formula & symmetry & theory & formation energy [eV per atom] \\
\hline
AgCuHgSnTe$_4$ & I$\bar{4}$, no. 82 & r2SCAN meta-GGA & -0.19 \\